DFT results

Q: What does r2SCAN+rVV10 give for GaGe2Bi (I-42d)?
A: The size of the Ge NMR quadrupolar coupling C_Q is 71.5 MHz, the highest ν_NQR(Ge) is 11.6 MHz, the main component V_zz of the EFG tensor at Bi is -0.08 ×10²¹ V/m², the asymmetry parameter of the electric field gradient at Bi is 0.00, the size of the Bi NMR quadrupolar coupling C_Q is 0.832 MHz and the highest ν_NQR(Bi) is 0.139 MHz.

Q: What does r2SCAN give for CoGaAl (Pnma)?
A: The size of the Ga NMR quadrupolar coupling C_Q is 52.1 MHz, the highest ν_NQR(Ga) is 27.8 MHz, the main component V_zz of the EFG tensor at Al is 4.62 ×10²¹ V/m², the asymmetry parameter of the electric field gradient at Al is 0.65, the size of the Al NMR quadrupolar coupling C_Q is 16.4 MHz and the highest ν_NQR(Al) is 4.60 MHz.

Task: estimate the r2SCAN result for ZrZnIn (P63/mmc).
Answer: size of the Zn NMR quadrupolar coupling C_Q 7.38 MHz, highest ν_NQR(Zn) 2.21 MHz, main component V_zz of the EFG tensor at In 7.19 ×10²¹ V/m², asymmetry parameter of the electric field gradient at In 0.00, size of the In NMR quadrupolar coupling C_Q 134 MHz and highest ν_NQR(In) 22.4 MHz

Task: estimate the r2SCAN+U result for NaMn(AsO4)(CO3) (P21).
Answer: size of the As NMR quadrupolar coupling C_Q 12.9 MHz and highest ν_NQR(As) 6.66 MHz

Task: estimate the r2SCAN result for NdCoGe (P4/nmm).
Answer: size of the Ge NMR quadrupolar coupling C_Q 5.51 MHz and highest ν_NQR(Ge) 0.881 MHz

Q: What does r2SCAN give for SrNiGa6 (P4/mmm)?
A: The size of the Ni NMR quadrupolar coupling C_Q is 5.65 MHz and the highest ν_NQR(Ni) is 2.82 MHz.

Q: What does r2SCAN give for CoInPaS3 (Cmcm)?
A: The size of the In NMR quadrupolar coupling C_Q is 30.7 MHz and the highest ν_NQR(In) is 5.05 MHz.

Task: estimate the r2SCAN+rVV10 result for C8H20Br2CoO6 (P-1).
Answer: size of the Br NMR quadrupolar coupling C_Q 95.4 MHz and highest ν_NQR(Br) 50.0 MHz

Task: estimate the r2SCAN result for Na2PO2N (Cmc21).
Answer: size of the N NMR quadrupolar coupling C_Q 2.97 MHz and highest ν_NQR(N) 2.51 MHz

Task: estimate the r2SCAN+rVV10 result for Y2S2BrCl (Pmm2).
Answer: size of the Cl NMR quadrupolar coupling C_Q 7.15 MHz and highest ν_NQR(Cl) 3.93 MHz

Q: What does r2SCAN give for SrNi4Sn6 (I-42m)?
A: The size of the Ni NMR quadrupolar coupling C_Q is 6.95 MHz and the highest ν_NQR(Ni) is 3.55 MHz.

Q: What does r2SCAN give for Ti2TaAu (P4/mmm)?
A: The size of the Ta NMR quadrupolar coupling C_Q is 2071 MHz and the highest ν_NQR(Ta) is 444 MHz.

Q: What does r2SCAN give for Sr2ZnWO6 (P21/c)?
A: The size of the Zn NMR quadrupolar coupling C_Q is 1.01 MHz, the highest ν_NQR(Zn) is 0.301 MHz, the main component V_zz of the EFG tensor at W is 1.42 ×10²¹ V/m² and the asymmetry parameter of the electric field gradient at W is 0.63.

Q: What does r2SCAN give for Mg2CrTi3S8 (R-3m)?
A: The size of the Cr NMR quadrupolar coupling C_Q is 2.90 MHz, the highest ν_NQR(Cr) is 1.45 MHz, the main component V_zz of the EFG tensor at Ti is -4.17 ×10²¹ V/m², the asymmetry parameter of the electric field gradient at Ti is 0.55, the size of the Ti NMR quadrupolar coupling C_Q is 24.9 MHz and the highest ν_NQR(Ti) is 5.18 MHz.

Q: What does r2SCAN give for Sr6ScRu2O12 (C2/m)?
A: The size of the Ru NMR quadrupolar coupling C_Q is 49.1 MHz and the highest ν_NQR(Ru) is 13.4 MHz.

Task: estimate the r2SCAN result for Pt3BBi (C2/m).
Answer: size of the Bi NMR quadrupolar coupling C_Q 341 MHz and highest ν_NQR(Bi) 54.4 MHz

Q: What does r2SCAN give for Sc2CoCuIn4 (Amm2)?
A: The size of the Cu NMR quadrupolar coupling C_Q is 14.1 MHz and the highest ν_NQR(Cu) is 7.35 MHz.

Task: estimate the r2SCAN result for BaZn2In2 (I4/mmm).
Answer: size of the Zn NMR quadrupolar coupling C_Q 6.63 MHz, highest ν_NQR(Zn) 1.99 MHz, main component V_zz of the EFG tensor at In 4.08 ×10²¹ V/m², asymmetry parameter of the electric field gradient at In 0.00, size of the In NMR quadrupolar coupling C_Q 76.1 MHz and highest ν_NQR(In) 12.7 MHz

Task: estimate the r2SCAN result for SrTiV2O8 (P-3m1).
Answer: size of the Ti NMR quadrupolar coupling C_Q 12.8 MHz, highest ν_NQR(Ti) 2.75 MHz, main component V_zz of the EFG tensor at V 0.146 ×10²¹ V/m², asymmetry parameter of the electric field gradient at V 0.00, size of the V NMR quadrupolar coupling C_Q 0.184 MHz and highest ν_NQR(V) 0.039 MHz

Task: estimate the r2SCAN result for CaInSn2 (P4/mmm).
Answer: size of the In NMR quadrupolar coupling C_Q 79.1 MHz, highest ν_NQR(In) 13.2 MHz, main component V_zz of the EFG tensor at Sn 14.9 ×10²¹ V/m² and asymmetry parameter of the electric field gradient at Sn 0.40

Q: What does r2SCAN+rVV10 give for HfZrS4 (C2/m)?
A: The size of the Zr NMR quadrupolar coupling C_Q is 2.21 MHz and the highest ν_NQR(Zr) is 0.664 MHz.

Task: estimate the r2SCAN+rVV10 result for Ba2Ca2P2Se (I4/mmm).
Answer: size of the Ca NMR quadrupolar coupling C_Q 5.89 MHz, highest ν_NQR(Ca) 1.25 MHz, main component V_zz of the EFG tensor at P -3.97 ×10²¹ V/m², asymmetry parameter of the electric field gradient at P 0.00, main component V_zz of the EFG tensor at Se 4.86 ×10²¹ V/m² and asymmetry parameter of the electric field gradient at Se 0.00

Task: estimate the r2SCAN result for Mg2GaAl2 (Cmmm).
Answer: size of the Ga NMR quadrupolar coupling C_Q 15.8 MHz, highest ν_NQR(Ga) 7.94 MHz, main component V_zz of the EFG tensor at Al -1.13 ×10²¹ V/m², asymmetry parameter of the electric field gradient at Al 0.92, size of the Al NMR quadrupolar coupling C_Q 4.01 MHz and highest ν_NQR(Al) 1.07 MHz

Q: What does r2SCAN give for YAgInSn (Pmmm)?
A: The size of the In NMR quadrupolar coupling C_Q is 199 MHz, the highest ν_NQR(In) is 32.1 MHz, the main component V_zz of the EFG tensor at Sn is 23.3 ×10²¹ V/m² and the asymmetry parameter of the electric field gradient at Sn is 0.30.

Task: estimate the r2SCAN+U result for La2ZnNiO6 (C2/m).
Answer: size of the Zn NMR quadrupolar coupling C_Q 1.44 MHz, highest ν_NQR(Zn) 0.404 MHz, main component V_zz of the EFG tensor at Ni -0.57 ×10²¹ V/m², asymmetry parameter of the electric field gradient at Ni 0.90, size of the Ni NMR quadrupolar coupling C_Q 2.22 MHz and highest ν_NQR(Ni) 1.25 MHz

Task: estimate the r2SCAN+rVV10 result for SrGeS3 (C2/m).
Answer: size of the Ge NMR quadrupolar coupling C_Q 37.2 MHz and highest ν_NQR(Ge) 5.68 MHz

Q: What does r2SCAN give for BaMnAgAs2 (I-4m2)?
A: The size of the Mn NMR quadrupolar coupling C_Q is 12.1 MHz, the highest ν_NQR(Mn) is 3.63 MHz, the main component V_zz of the EFG tensor at Ag is 2.50 ×10²¹ V/m², the asymmetry parameter of the electric field gradient at Ag is 0.00, the main component V_zz of the EFG tensor at As is -4.78 ×10²¹ V/m² and the asymmetry parameter of the electric field gradient at As is 0.36.

Q: What does r2SCAN+U give for MgMnP2O7 (P-1)?
A: The size of the Mn NMR quadrupolar coupling C_Q is 66.1 MHz and the highest ν_NQR(Mn) is 18.5 MHz.

Q: What does r2SCAN give for LaMg4 (I4/m)?
A: The size of the Mg NMR quadrupolar coupling C_Q is 1.58 MHz and the highest ν_NQR(Mg) is 0.446 MHz.

Q: What does r2SCAN give for ScZrRu (Cmcm)?
A: The size of the Zr NMR quadrupolar coupling C_Q is 31.5 MHz, the highest ν_NQR(Zr) is 9.44 MHz, the main component V_zz of the EFG tensor at Ru is -8.19 ×10²¹ V/m², the asymmetry parameter of the electric field gradient at Ru is 0.83, the size of the Ru NMR quadrupolar coupling C_Q is 91.0 MHz and the highest ν_NQR(Ru) is 24.7 MHz.

Q: What does r2SCAN+rVV10 give for CuV2Te4 (Fd-3m)?
A: The size of the V NMR quadrupolar coupling C_Q is 5.02 MHz, the highest ν_NQR(V) is 0.986 MHz, the main component V_zz of the EFG tensor at Te is -3.97 ×10²¹ V/m² and the asymmetry parameter of the electric field gradient at Te is 0.05.

Task: estimate the r2SCAN result for La3Ni4Ga4 (I-43m).
Answer: size of the Ni NMR quadrupolar coupling C_Q 2.34 MHz, highest ν_NQR(Ni) 1.17 MHz, main component V_zz of the EFG tensor at Ga -9.01 ×10²¹ V/m², asymmetry parameter of the electric field gradient at Ga 0.00, size of the Ga NMR quadrupolar coupling C_Q 37.3 MHz and highest ν_NQR(Ga) 18.6 MHz